First-principles data

compound, space group, method, result
Ta3NbAs4Se4, Pm, HSE03, conventional cell volume 229.2 Å³; number of formula units Z 1
Fr2PI3Br2, Cm, DFT (r2SCAN), conventional cell volume (Z = 2) 757.0 Å³; volume per atom 47.31 Å³